Calculated properties

Formula  Symmetry  System  Method  Result
Rb11O5Br  C2/m, No. 12  -  r²SCAN+rVV10  E_above_hull 73 meV per atom; atomization energy per atom 2.62 eV per atom; crystal density 3.86 g/cm3
K3MnO3  P21/c  -  r²SCAN+U  Vzz at the Mn nucleus 4.68 ×10²¹ V/m²; Mn-site field-gradient asymmetry parameter 0.20; unsigned quadrupole coupling constant (QCC) of Mn 37.3 MHz; highest zero-field quadrupole resonance frequency of the Mn nuclei 11.1 MHz
LaPt4In intermetallic  F-43m, No. 216  -  DFT-r2SCAN  La 5d contribution to N(EF) in states per eV per La atom 0.27; La 4f contribution to N(EF) in states per eV per La atom 0.064; Pt 5d contribution to N(EF) in states per eV per Pt atom 0.38; In 5s contribution to N(EF) in states per eV per In atom 0.029; In 5p contribution to N(EF) in states per eV per In atom 0.55
TlYS2  R-3m  carriers: both  PBEsol, with HSE06's band energies  thermopower magnitude at a hole density of 10¹⁸ cm⁻³ from the same model 340 uV/K; acoustic-phonon contribution to the hole resistivity, to the nearest 5% 0.00 %; hole density-of-states effective mass (HSE06 bands) 0.38 mₑ; μ_amb 27 cm²/Vs
C16H8F6O6S2  P-1, No. 2  -  r²SCAN+rVV10  heat of formation -0.6 eV per atom
AgC3O2N4H3  P-1, No. 2  -  r²SCAN+rVV10  Vzz at the Ag nucleus 11.1 ×10²¹ V/m²; Ag-site field-gradient asymmetry parameter 0.55
Ag2GeTeO6  P-31c, No. 163  -  DFT-r2SCAN  volume 13 Å3/atom
Sr2Au2Bi3 intermetallic  C2/m, No. 12  -  r²SCAN+rVV10  Sr 4d contribution to N(EF) in states per eV per Sr atom 0.23; Au 5d contribution to N(EF) in states per eV per Au atom 0.056; Bi 6s contribution to N(EF) in states per eV per Bi atom 0.022; Bi 6p contribution to N(EF) in states per eV per Bi atom 0.33